DFT results

With rev-vdW-DF2, we obtain for a sheet of graphite (C) in P63/mmc (2 layers) a cleaving energy of 0.39 J/m^2.
Calculations on a two-dimensional (2D) nanosheet of berndtite (stannic sulfide) in P-3m1 (3 ML) with r2SCAN+D3(BJ)-ATM yield a cleaving energy of 0.23 J/m^2.
With DFT (LDA), we obtain for a two-dimensional (2D) nanosheet of 2H-tungsten(IV) telluride (layer number N = 1) a cleaving energy of 0.37 J/m^2.
Calculations on a sheet of Bi3SbSeTe5 in Cm (2 layers) with r2SCAN+rVV10 yield a cleaving energy of 0.30 J/m^2.